DFT (r2SCAN) run on aluminium phosphide (AlP) (#10) finished: unit cell volume = 1157 Å³, number of formula units Z = 28, volume per atom = 20.66 Å³
DFT (PBE) run on TaLaPb2O6 (#123) finished: volume of the unit cell (Z = 1) = 165.5 Å³
DFT (r2SCAN) run on Cd2Ge2AsP3 (#7) finished: unit cell volume = 369.9 Å³, number of formula units Z = 2, volume per atom = 23.12 Å³
hybrid DFT (HSE06) run on strontium hafnium oxide (SrHfO3) (#167) finished: volume of the unit cell (hexagonal axes) = 407.1 Å³, number of formula units Z = 6
DFT (r2SCAN) run on copper(I) arsenide (Cu3As) (#221) finished: conventional cell volume (4 atoms) = 51.00 Å³
SevenNet-l3i5 (machine-learned potential) run on ScV2Ga4 (I4/mmm) finished: cell volume V = 220.1 Å³, number of formula units Z = 2
r²SCAN+SOC run on Zn2PdLaSi (#44) finished: unit cell volume (Z = 2) = 188.1 Å³, volume per atom = 18.81 Å³
DFT (PBE) run on Al12ZrHf3 (#38) finished: volume of the conventional unit cell = 552.1 Å³, number of formula units Z = 2, volume per atom = 17.25 Å³
DFT (r2SCAN) run on rock-salt strontia (#225) finished: unit cell volume = 137.4 Å³, number of formula units Z = 4
r²SCAN+rVV10 run on Rb3PaS8 (I-42m) finished: unit cell volume (Z = 2) = 697.2 Å³
hybrid DFT (HSE06) run on Ta2Y3N5O2 (#139) finished: volume of the unit cell (24 atoms) = 316.0 Å³
CHGNet 0.3.0 (machine-learned potential) run on LaCo2B2 (I4/mmm) finished: cell volume V = 129.7 Å³, number of atoms in the cell = 10, volume per atom = 12.97 Å³
DFT (PBEsol) run on AmO2 (Fm-3m) finished: cell volume (12 atoms) = 150.5 Å³, volume per atom = 12.54 Å³
PET-OMat-S (machine-learned potential) run on LiNaClI (#9) finished: cell volume (16 atoms) = 499.0 Å³
LAK run on InAl3As3Sb (Ima2) finished: cell volume = 855.8 Å³, number of formula units Z = 4
DFT (r2SCAN) run on MgZn2-type Re2Zr finished: volume of the conventional unit cell (Z = 4) = 208.4 Å³
DFT (PBEsol) run on Pb2GeMgTe4 (#65) finished: unit-cell volume = 478.3 Å³, number of formula units Z = 2
r²SCAN+rVV10 run on C12H8BrClN2O4 (#2) finished: cell volume (Z = 2) = 629.4 Å³
DFT (r2SCAN) run on Mg3Zn3As4 (Cm) finished: cell volume = 436.6 Å³, number of atoms in the cell = 20, volume per atom = 21.83 Å³
r²SCAN+rVV10 run on GaOHF2 (#9) finished: unit cell volume = 180.2 Å³, number of formula units Z = 4
rigid-ion Morse (force field) run on SnGe2O6 (#5) finished: unit cell volume = 326.3 Å³, number of formula units Z = 2, volume per atom = 18.13 Å³
PET-OMat-S (machine-learned potential) run on Ta2Ru5Co (P4/mmm) finished: unit-cell volume (8 atoms) = 115.0 Å³, volume per atom = 14.37 Å³
PET-OMat-S (machine-learned potential) run on PdPt3Y4 (#123) finished: cell volume = 171.7 Å³, number of atoms in the cell = 8
DFT (PBE) run on Tl12Cr2Mo (#8) finished: conventional cell volume (30 atoms) = 807.3 Å³
DFT (r2SCAN) run on Cd5SSe3Te (#107) finished: volume of the unit cell (20 atoms) = 476.0 Å³
PET-OMat-S (machine-learned potential) run on HfTiSi2 (Pmmm) finished: volume of the conventional unit cell = 64.94 Å³, number of formula units Z = 1
DFT (r2SCAN) run on CaB6 (Pm-3m) finished: unit cell volume (7 atoms) = 70.91 Å³
DFT (PBEsol) run on Cu2CoSnTe4 (C2) finished: conventional cell volume = 432.0 Å³, number of formula units Z = 2
DFT (LDA) run on MoWC2 (#25) finished: unit cell volume = 40.45 Å³, number of formula units Z = 1
DFT (PBEsol) run on AgAuCa2Sb4 (#115) finished: cell volume V (8 atoms) = 192.7 Å³
hybrid DFT (HSE06) run on Ga3Au4 (#139) finished: cell volume (14 atoms) = 243.0 Å³
DFT (PBEsol) run on AgCo (#123) finished: unit cell volume = 27.39 Å³, number of formula units Z = 1